formula; space group; method; remark; result
BaYBS4; P21/m; r2SCAN meta-GGA; has imaginary modes; "most negative vibrational frequency of the lattice -80 1/cm; ω_max 661 1/cm; highest zone-center longitudinal optical phonon frequency 661 1/cm"
Ag2HgSnSe3S; Cm; r2SCAN+rVV10; has imaginary modes; most negative vibrational frequency of the lattice -11 1/cm
CaNiPdO4; Imma; r2SCAN+U; has imaginary modes; "most negative vibrational frequency of the lattice -56 1/cm; ω_max 676 1/cm; highest zone-center longitudinal optical phonon frequency 676 1/cm"
4H-barium rhodate; P63/mmc; r2SCAN meta-GGA; has imaginary modes; most negative vibrational frequency of the lattice -83 1/cm